Computed values

WC gives CrRu3Al2 [Cmmm] a magnetic moment per formula unit of 0.89 μB.
DFT (r2SCAN) predicts that BaSb2 [P21/m] has a magnetic moment per formula unit of 0.00 μB.
SCAN gives ScNi5 [Cmmm] a magnetic moment per formula unit of 2.09 μB.
r²SCAN+rVV10 predicts that Ge3TeSe2 [C2/m] has a magnetic moment per formula unit of 0.00 μB.
r²SCAN+rVV10 predicts that Y2Sc3P3 [C2/m] (remark: the magnetic order is undecided) has a magnetic moment per formula unit of 0.31 μB.
DFT (r2SCAN) gives Sr2Al6O11 [Pnnm] a magnetic moment per formula unit of 0.00 μB.
DFT (r2SCAN) predicts that ZnGaNbWMoO8 [Cc] has a magnetic moment per formula unit of 0.00 μB.
r²SCAN+rVV10 gives CaMg2Bi2 [P-3m1] a magnetic moment per formula unit of 0.00 μB.
r²SCAN+rVV10 predicts that Cr2RuS5 [Pmn21] (remark: the magnetic order is undecided) has a magnetic moment per formula unit of 1.49 μB.
r²SCAN+U predicts that Cu3Ru2Ta2O12 [Pn-3] (remark: the magnetic order is undecided) has a magnetic moment per formula unit of 1.00 μB.
r²SCAN+U+rVV10 predicts that sinkankasite (MnAl(HPO4)2(OH)·6H2O) has a magnetic moment per formula unit of 5.00 μB.
B3LYP gives tetragonal CsO2 [I4/mmm] (remark: in its own antiferromagnetic order) a magnetic moment per formula unit of 0.00 μB.
B3LYP gives fluorite-type TiH2 a magnetic moment per formula unit of 0.30 μB.
DFT-PBEsol predicts that MnPt3Ni12 [P4/mmm] (remark: another spin order may be lower) has a magnetic moment per formula unit of 11.75 μB.
DFT (r2SCAN) predicts that CrIrSbO6 [P-421m] has a magnetic moment per formula unit of 0.00 μB.
revTPSS predicts that Sr3NiSb2O9 [P-3m1] (remark: another spin order may be lower) has a magnetic moment per formula unit of 2.00 μB.